1. K2 O4 Si1 Zn1 in Pca2<sub>1</sub>: r2SCAN shear modulus 31.7 GPa, Young's modulus 82.5 GPa, Poisson ratio 0.30, density 3.41 g/cm³, hydrostatic bulk modulus 68.9 GPa, universal anisotropy index 1.1
2. AgBe2InTe4 in I-4: r2SCAN+rVV10 shear modulus 25 GPa, Young's modulus 64 GPa
3. Ag1 Ni4 Ta1 in F-43m: r2SCAN shear modulus 104 GPa, Young's modulus 270 GPa, Poisson ratio 0.30, density 11.7 g/cm³, hydrostatic bulk modulus 225 GPa, universal anisotropy index 0.11
4. Cu3 Se2 Te2 Ti1 in Cmm2: r2SCAN shear modulus 16.5 GPa, Young's modulus 42.2 GPa, Poisson ratio 0.28, density 5.62 g/cm³, hydrostatic bulk modulus 30.9 GPa, universal anisotropy index 0.49
5. Nb1 Pd3 Zn2 in P4/mmm: r2SCAN shear modulus 68.7 GPa, Young's modulus 182 GPa, Poisson ratio 0.33, density 10.3 g/cm³, hydrostatic bulk modulus 176 GPa, universal anisotropy index 1.1
6. Cs2Mn(SeO4)2·6H2O in P21/c: r2SCAN+U shear modulus 8.0 GPa, Young's modulus 21.5 GPa, Poisson ratio 0.35, density 3.03 g/cm³, hydrostatic bulk modulus 23.0 GPa, universal anisotropy index 0.87 [observed: density = 3.008 g/cm³ (single crystal, 293 K)]
7. Ni6Zn5Al in P2/m: r2SCAN shear modulus 74.8 GPa, Young's modulus 196 GPa, Poisson ratio 0.31, density 8.43 g/cm³, hydrostatic bulk modulus 171 GPa, universal anisotropy index 2.1
8. MgSn3 in Pm-3m: r2SCAN+rVV10 shear modulus 13 GPa, Young's modulus 36 GPa
9. Mn3Ni2RhAs3 in Amm2: r2SCAN shear modulus 49.1 GPa, Young's modulus 131 GPa, Poisson ratio 0.33, density 7.97 g/cm³, hydrostatic bulk modulus 129 GPa, universal anisotropy index 0.13
10. Ca2 Mo1 O6 Sr1 in P2<sub>1</sub>/c: r2SCAN shear modulus 59.2 GPa, Young's modulus 151 GPa, Poisson ratio 0.27, density 4.38 g/cm³, hydrostatic bulk modulus 110 GPa, universal anisotropy index 0.23
11. Fe1 Nb1 O8 Sr4 in Cmmm: r2SCAN+U shear modulus 70.6 GPa, Young's modulus 180 GPa, Poisson ratio 0.27, density 5.26 g/cm³, hydrostatic bulk modulus 131 GPa, universal anisotropy index 0.07
12. As1 Nb1 Te1 in Immm: r2SCAN shear modulus 57 GPa, Young's modulus 142 GPa
13. Li2PbF6 in P-31m: r2SCAN shear modulus 37 GPa, Young's modulus 93 GPa
14. Ir5 Nb4 Ti1 in P4/mmm: r2SCAN shear modulus 108 GPa, Young's modulus 286 GPa, Poisson ratio 0.32, density 14.6 g/cm³, hydrostatic bulk modulus 269 GPa, universal anisotropy index 0.59
15. Ga1 La2 Pd3 Zn4 in P-4m2: r2SCAN shear modulus 14.5 GPa, Young's modulus 41.4 GPa, Poisson ratio 0.43, density 7.93 g/cm³, hydrostatic bulk modulus 90.7 GPa, universal anisotropy index 2.5
16. ScAlN2 in Pmc21: r2SCAN shear modulus 56.7 GPa, Young's modulus 152 GPa, Poisson ratio 0.34, density 3.42 g/cm³, hydrostatic bulk modulus 143 GPa, universal anisotropy index 3.0